OsLaSi$_{3}$ [I4mm, tetragonal], -3% biaxial strain in the (001) plane, other dimensions held
functional: PET-OMat-S (machine-learned potential)
lowest optical phonon at the zone centre (negative if imaginary): 122.8 cm⁻¹

In$_{2}$S$_{3}$(001) on top of CdP$_{2}$(100)
functional: r2SCAN+rVV10
work of separation: 0.534 J/m²
shortest distance across: 2.60 Å
interface dipole: 0.321 eV

AsBr3Cd3 [No. 6]
functional: hybrid DFT (HSE06)
calculated band gap: 1.6 eV

wurtzite carborundum, Al-for-C substitution, in the growth that favours it most
functional: r2SCAN with HSE06 band edges
formation energy with Fermi level in mid gap: 7.60 eV

IrNiMg$_{2}$ [Fm$\bar{3}$m, cubic]
functional: DFT (r2SCAN)
electrons per atom (filled shells, Ni 3d): 9.0
band centre from the Fermi level (filled shells, Ni 3d): -1.34 eV
electrons per atom (filled shells, Ir 5d): 8.7
band centre from the Fermi level (filled shells, Ir 5d): -2.13 eV

TaB (tantalum monoboride) [Cmcm, orthorhombic], neutral vacant B site, B-rich
functional: DFT (r2SCAN)
unrelaxed formation energy: 2.82 eV
change of net moment: 0.0 μB

Ga$_{3}$InO$_{6}$ [P$\bar{1}$, triclinic], vacant O site, site 2i at 0.24 0.32 0.4, in the growth that favours it most
functional: r2SCAN with HSE06 band edges
remark: further charges may be stable
formation energy with Fermi level at valence band top (charge +2): -3.89 eV
formation energy with Fermi level at valence band top (charge +1): -1.06 eV
formation energy with Fermi level at valence band top (charge 0): 1.31 eV

ScTi3O6 [Ia-3], u: 4.3, double counting: following, bands: r2scan, kelvin: 600
functional: r2SCAN+DMFT at 600 K with U = 4.3 eV, paramagnetic
paramagnet's gap by DMFT: 0.0 eV
paramagnet's largest lasting local moment along one axis by DMFT: 0.90 μB
largest instantaneous local moment along one axis by DMFT: 1.32 μB

Pt$_{2}$HfScSr [I$\bar{4}$m2, tetragonal]
functional: DFT (r2SCAN)
quadrupole coupling size (Sc): 20.5 MHz
highest NQR line (Sc): 4.40 MHz
field gradient's asymmetry (Hf): 0.00

SnInCa$_{2}$ [Fm$\bar{3}$m, cubic]
functional: DFT (r2SCAN)
plasma frequency: 5.96 eV
rms Fermi velocity: 8.72 ×10⁵ m/s
resistivity times mean free path: 12.4 ×10⁻¹⁶ Ω m²

adamantane (C$_{10}$H$_{16}$) [P$\bar{4}$2$_{1}$c, tetragonal]
functional: r2SCAN+rVV10
bulk modulus: 12 GPa

SnY$_{2}$ [Pnma, orthorhombic]
functional: DFT (r2SCAN)
mean interband ε2 from 800 to 2500 nm: 29

K3Ce3PaSe8 [R-3m]
functional: r2SCAN+rVV10 shifted to the HSE06 gap
refractive index at 589 nm (across c): 2.35
refractive index at 589 nm (along c): 2.12

ZnTa$_{2}$O$_{6}$ (zinc tantalate) [Imm2, orthorhombic]
functional: DFT (r2SCAN)
static permittivity: 87
experiment: ZnTa2O6 (Pbcn): static permittivity 38 (ceramic, microwave frequency)

Bi2O2Te0.25Se0.75 [I4/mmm], random alloy
functional: hybrid DFT (HSE06)
calculated band gap: 0.8 eV

MoTl$_{2}$Cl$_{6}$ [I4/mmm, tetragonal]
functional: r2SCAN+U+rVV10
remark: has imaginary modes; without LO-TO splitting
top optical phonon: 346 cm⁻¹

Ti2VSn [P4/mmm], (110) surface, 4.7 Å film
functional: hybrid DFT (HSE06)
remark: doubtful: it includes the strain energy of another functional's geometry
surface energy: 1.2 J/m²

zincblende indium monophosphide, N–Be defect pair ($\mathrm{N_{P}}$–$\mathrm{Be_{In}}$)
functional: DFT (r2SCAN)
binding energy (positive if they attract) (Be_In(-1) + N_P(0) → Be_In–N_P(-1)): -0.13 eV

CaCN$_{2}$ (calcium carbodiimide) [R$\bar{3}$m, rhombohedral], La-for-Ca substitution
functional: r2SCAN with HSE06 band edges
remark: further charges may be stable
emission width at 300 K (hole capture at charge -1): 0.77 eV

Ce$_{2}$Sb(101) [I4/mmm, tetragonal], Ce termination above Sb
functional: r2SCAN+rVV10
work function: 2.8 eV

Al6MoWCo4 [I4/mmm]
functional: BEEF-vdW
remark: doubtful
lowest optical phonon at the zone centre (negative if imaginary): 104.5 cm⁻¹

U$_{3}$CeRb$_{2}$O$_{12}$ [R$\bar{3}$m, rhombohedral]
functional: r2SCAN+SOC
valence spin splitting: 0.00 meV
valence spin splitting coefficient α: 0.00 eV Å
conduction spin splitting: 0.00 meV
conduction spin splitting coefficient α: 0.00 eV Å

γ-copper monobromide [F$\bar{4}$3m, cubic]
functional: vdW-DF2
calculated least direct gap: 0.20 eV
experiment: band gap 3.0 eV (approximate)

SnTiNi$_{2}$ [P6$_{3}$/mmc, hexagonal]
functional: DFT (r2SCAN)
states at the Fermi level: 0.79 per eV per atom